Calculations on BaSc8As4Se6 (P2/m) with r2SCAN meta-GGA yield a conventional cell volume (19 atoms) of 448.0 Å³.
Calculations on the strontium zinc uranium sulfide Sr2ZnUS5 (Cmc21, #36) with r2SCAN meta-GGA yield a conventional cell volume (36 atoms) of 870.5 Å³.
With GFN1-xTB (tight binding), we obtain for the tin silicide SnSi5 (C2/m, #12) a conventional cell volume of 558.8 Å³ and a number of atoms in the cell of 24.
With r2SCAN meta-GGA, we obtain for double perovskite TaLa2LiO6 a conventional cell volume of 258.6 Å³, a number of atoms in the cell of 20 and a volume per atom of 12.93 Å³.
With r2SCAN+D3(BJ), we obtain for C14H4Te12 (P-1, #2) a conventional cell volume of 626.0 Å³, a number of formula units Z of 1 and a volume per atom of 20.87 Å³.
With rVV10, we obtain for W2STe3 (Cm, #8) (remark: doubtful: it relaxed to a cell whose proportions differ from the given one's by over 8%) a conventional cell volume of 291.9 Å³ and a number of formula units Z of 2.
Calculations on the zinc mercury selenide ZnHgSe2 (Cm, #8) with HSE06 hybrid DFT yield a conventional cell volume of 417.4 Å³ and a number of formula units Z of 4.
With r2SCAN meta-GGA, we obtain for SnMg2GeP4 (I-4, #82) a conventional cell volume of 376.3 Å³, a number of formula units Z of 2 and a volume per atom of 23.52 Å³.
With RPBE, we obtain for CsCl-type MgRh (Pm-3m, #221) a conventional cell volume of 31.41 Å³ and a number of atoms in the cell of 2.
With PET-OMat-S (machine-learned potential), we obtain for Mg2Pb (magnesium plumbide) (Fm-3m, #225) a conventional cell volume (Z = 4) of 330.2 Å³ and a volume per atom of 27.52 Å³.
Calculations on CuSbS (Pnma, #62) with r2SCAN meta-GGA yield a conventional cell volume of 269.9 Å³ and a number of atoms in the cell of 12.
Calculations on the scandium indium nitride ScInN2 (R-3m, #166) with DFT (PBE) yield a conventional cell volume (hexagonal axes) of 147.0 Å³ and a number of atoms in the cell of 12.
With DFT (PBEsol), we obtain for hexagonal zinc sulfide a conventional cell volume of 76.90 Å³ and a number of formula units Z of 2.
Calculations on intermetallic Ni2PtAl3 (Cmmm, #65) with DFT (PBEsol) yield a conventional cell volume (12 atoms) of 151.9 Å³.
With HSE06 hybrid DFT, we obtain for the yttrium scandium gallium nitride Y3Sc3Ga2N8 (R3m, #160) a conventional cell volume (hexagonal axes) of 574.7 Å³ and a number of formula units Z of 3.
Calculations on ScZrRuIr (F-43m) with MACE-MPA-0 (machine-learned potential) yield a conventional cell volume of 276.1 Å³, a number of atoms in the cell of 16 and a volume per atom of 17.26 Å³.
Calculations on the zirconium aluminum arsenide Zr6AlAs2 (P-62m, #189) with HISS yield a conventional cell volume of 181.1 Å³ and a number of atoms in the cell of 9.
With r2SCAN meta-GGA, we obtain for Zn2SSe (P3m1, #156) a conventional cell volume of 83.88 Å³, a number of atoms in the cell of 4 and a volume per atom of 20.97 Å³.
Calculations on the bismuth magnesium oxide BiMg2O4 (Fd-3m, #227) with r2SCAN meta-GGA yield a conventional cell volume (56 atoms) of 689.9 Å³.
With r2SCAN+rVV10, we obtain for Y4As3Se (Pm-3m) a conventional cell volume of 193.7 Å³, a number of formula units Z of 1 and a volume per atom of 24.21 Å³.
Calculations on the thorium manganese selenide ThMnSe3 (Cmcm, #63) with SevenNet-l3i5 (machine-learned potential) (remark: not the ground state) yield a conventional cell volume of 485.0 Å³ and a number of atoms in the cell of 20.
Calculations on intermetallic Ho6MnBi2 (P-62m, #189) with r2SCAN meta-GGA yield a conventional cell volume (Z = 1) of 253.4 Å³.
Calculations on intermetallic Re3Ni (P63/mmc, #194) with r2SCAN meta-GGA yield a conventional cell volume (8 atoms) of 108.4 Å³.
With r2SCAN meta-GGA, we obtain for the cobalt hafnium titanium silicide Co4HfTiSi4 (Cmmm, #65) a conventional cell volume of 256.6 Å³, a number of atoms in the cell of 20 and a volume per atom of 12.83 Å³.
With r2SCAN meta-GGA, we obtain for Ag9Li (P4/m) a conventional cell volume of 170.2 Å³ and a number of atoms in the cell of 10.
With r2SCAN+rVV10, we obtain for SbO5SF (P21/c, #14) a conventional cell volume (32 atoms) of 369.6 Å³ and a volume per atom of 11.55 Å³.
Calculations on the calcium ytterbium sulfide Ca3YbS4 (Pm-3m, #221) with r2SCAN meta-GGA yield a conventional cell volume of 182.1 Å³ and a number of formula units Z of 1.
Calculations on the gold copper germanide Au2Cu8Ge (C2/m, #12) with DFT (PBEsol) yield a conventional cell volume (22 atoms) of 295.0 Å³ and a volume per atom of 13.41 Å³.
With DFT-LDA, we obtain for Pd2In3Pb (Fmm2) a conventional cell volume (Z = 4) of 482.0 Å³ and a volume per atom of 20.08 Å³.
With r2SCAN-L, we obtain for TiAgF6 (Fm-3m) a conventional cell volume of 538.7 Å³ and a number of formula units Z of 4.
With r2SCAN meta-GGA, we obtain for intermetallic MgZn3 (Pm-3m, #221) a conventional cell volume of 62.72 Å³, a number of formula units Z of 1 and a volume per atom of 15.68 Å³.
With DFT-LDA, we obtain for GaPO4 (gallium phosphate) (I-4, #82) a conventional cell volume of 173.0 Å³ and a number of formula units Z of 2.